trigonal ordered InSe0.5S0.5 (P-3m1) | PET-OMAD-S+D3(BJ) (machine-learned potential) | conventional cell volume 208.5 Å³ | number of atoms in the cell 8
orthorhombic Na4Ag6Hg2S7 (sodium silver mercury sulfide) (Fmm2) | r2SCAN | cell volume V 1659 Å³ | number of formula units Z 4 | volume per atom 21.83 Å³
NiPt2Si6 (Immm) | r2SCAN | conventional cell volume 270.0 Å³ | number of atoms in the cell 18
Zr6Ti4Al3Sb3 (P-62m) | r2SCAN | cell volume V 318.1 Å³ | number of formula units Z 1
monoclinic AgMnBr3 (silver manganese bromide) (C2/m) | r2SCAN+U+rVV10 | unit cell volume (Z = 4) 530.4 Å³
orthorhombic ordered TaGa0.75Al0.25 (Pmm2) | PET-OMat-S (machine-learned potential) | cell volume 132.7 Å³ | number of atoms in the cell 8
triclinic Sr8Y3Cu8RhNb4O32 (P1) | r2SCAN+U | volume of the conventional unit cell (56 atoms) 691.0 Å³
monoclinic CaAl2O4 (calcium aluminum oxide) (P2_1/m) | r2SCAN | unit-cell volume 144.8 Å³ | number of atoms in the cell 14